With PBEsol, we obtain for the neutral Hg_Zn defect (site 2 of 3) in Cd2HgZn3S6 (P3m1) (36-atom cell, from the pure elements) a defect formation energy of 1.2 eV.
Calculations on a neutral Cd-on-Sn antisite in Cd2SnO4 (C2/m) (28-atom cell, from the pure elements) with PBEsol yield a defect formation energy of 4.8 eV.
With r2SCAN, we obtain for the neutral V_Ge defect in ordered Sn0.25Ge0.5Si0.25 (I-42d) (Ge-rich) a defect formation energy of 3.0 eV.
Calculations on the neutral V_Se defect (next to 4 Pb and 2 Sn) in PbSnSeTe (Pmm2) (32-atom cell, from the pure elements) with MACE-MPA-0 (machine-learned potential) yield a defect formation energy of 2.0 eV.
With r²SCAN+U, we obtain for a neutral Ba vacancy in Ba2CrO4 (Pnma) (site 4c at 0.35 0.25 0.93, Ba-rich) a defect formation energy of 4.8 eV.
With r²SCAN+rVV10, we obtain for the neutral V_Te defect in Bi8Te9 (R-3m) (site 6c at 0 0 0.06, Te-rich) a defect formation energy of 1.8 eV.
With r2SCAN, we obtain for the neutral V_B defect in Si2BAs (I-42d) (B-rich) a defect formation energy of 3.2 eV.
With PBEsol, we obtain for the neutral V_Au defect in ScNi2Au (P4/mmm) (32-atom cell, from the pure elements) (remark: doubtful) a defect formation energy of 2.2 eV.
With LDA, we obtain for the neutral V_Se defect (site 8 of 8) in ordered Sn0.125Ge0.875Se (Pm) (32-atom cell, from the pure elements) a defect formation energy of 2.3 eV.
Calculations on the neutral V_F defect in NiPdF6 (R-3) (F-rich) with r²SCAN+U yield a defect formation energy of 2.9 eV.
Calculations on a neutral Ni vacancy (site 2 of 3) in CoPt6Ni5 (P4/mmm) (48-atom cell, from the pure elements) with r²SCAN+rVV10 (remark: doubtful: it includes the strain energy of another functional's geometry) yield a defect formation energy of 1.4 eV.
With PET-OMat-S (machine-learned potential), we obtain for the neutral V_Se defect in NiAs-type magnesium selenide (36-atom cell, Se-rich) a defect formation energy of 4.2 eV.
With r2SCAN, we obtain for the neutral V_Al defect (next to 8 Al and 4 Cu) in TiCuAl6 (P4/mmm) (32-atom cell, from the pure elements) a defect formation energy of 0.5 eV.
Calculations on the neutral V_Se defect in ZnBe3Se4 (P-43m) (Se-rich) with r2SCAN yield a defect formation energy of 4.3 eV.
With r2SCAN, we obtain for a neutral Zn vacancy in LaSc5Zn4 (P4/mmm) (site 2g at 0 0 0.41, Zn-rich) a defect formation energy of 1.7 eV.
With PET-OMat-S (machine-learned potential), we obtain for the neutral Ag_Pt defect in Mo9Pt2Ag (P2/m) (24-atom cell, from the pure elements) a defect formation energy of 2.0 eV.
Calculations on the neutral V_Ba defect in CaC2-type barium dioxide (Ba-rich) with r2SCAN yield a defect formation energy of 7.6 eV.
Calculations on the neutral V_Ca defect in CaYRhPd (F-43m) (Ca-rich) with r2SCAN (remark: ends as Pd on Ca's site beside a vacancy of Pd) yield a defect formation energy of 2.0 eV.
With r²SCAN+rVV10, we obtain for the neutral V_In defect in BiInTe (Pnma) (In-rich) a defect formation energy of 2.1 eV.
With r²SCAN+rVV10, we obtain for the neutral Pb_Te defect (site 2 of 2) in ordered PbSe0.25Te0.75 (Cmmm) (32-atom cell, from the pure elements) (remark: doubtful: it includes the strain energy of another functional's geometry) a defect formation energy of 2.4 eV.
With HSE06, we obtain for the neutral He_i defect in LiTl2FeF6 (Fm-3m) (30-atom cell, from the pure elements) a defect formation energy of 1.0 eV.
With HSE06, we obtain for the neutral O_i defect in Li3LuBr6 (C2) (50-atom cell, from the pure elements) (remark: doubtful: it includes the strain energy of another functional's geometry) a defect formation energy of 0.4 eV.
Calculations on a neutral Ge interstitial in Sr3GeO (Imma) (30-atom cell, from the pure elements) with PBEsol yield a defect formation energy of 1.2 eV.
Calculations on a neutral Au-on-Mg antisite in MgAu2Bi (P4/mmm) (32-atom cell, from the pure elements) with r²SCAN+SOC (remark: doubtful: it includes the strain energy of another functional's geometry) yield a defect formation energy of 1.5 eV.
Calculations on the neutral Al_Mg defect in MgInAl (I4mm) (27-atom cell, from the pure elements) with OFR2 (remark: doubtful: it includes the strain energy of another functional's geometry) yield a defect formation energy of 0.4 eV.
With PET-OMAD-S (machine-learned potential), we obtain for the neutral In_i defect in Y6In2CO (Fm-3m) (30-atom cell, from the pure elements) a defect formation energy of 3.2 eV.
Calculations on the neutral V_O defect in Sr5Nb5O17 (Pnnm) (site 4g at 0.29 0.29 0, O-rich) with r2SCAN yield a defect formation energy of 5.7 eV.
Calculations on the neutral V_Ga defect (6-fold site) in Ca3Cu2Ga9 (C2/m) (28-atom cell, from the pure elements) with PET-OMAD-S (machine-learned potential) yield a defect formation energy of 1.2 eV.
Calculations on the neutral Rh_Ge defect (site 1 of 3) in La2Ir3RhGe4 (P-4m2) (30-atom cell, from the pure elements) with PBEsol yield a defect formation energy of 1.3 eV.
Calculations on the neutral V_P defect (site 4 of 8) in In6GaAlP8 (R3m) (48-atom cell, from the pure elements) with LDA (remark: doubtful: it includes the strain energy of another functional's geometry) yield a defect formation energy of 3.8 eV.
Calculations on the neutral Ge_Zn defect in SrMgZnGe2 (I-4m2) (25-atom cell, from the pure elements) with PET-OMat-S (machine-learned potential) yield a defect formation energy of 0.6 eV.
Calculations on a neutral Mn interstitial in SrB2MnO6 (R-3) (40-atom cell, from the pure elements) with r2SCAN yield a defect formation energy of 1.1 eV.